DFT results

bulk Janus 3R-molybdenum sulfide selenide by r²SCAN => powder d 14.0 pm/V, largest d with pump and harmonic polarised alike 33.5 pm/V, Miller ratio 0.009 pm/V
MgIr2Ga in P4/mmm, no. 123 by r²SCAN (remark: metallic, and in good metals electrons carry most of the heat) => bulk over shear modulus 1.89, longitudinal sound speed 5.00 km/s, transverse sound speed 2.78 km/s, mean sound speed 3.10 km/s, Debye temperature 383 K, minimum lattice thermal conductivity 1.0 W/(m K)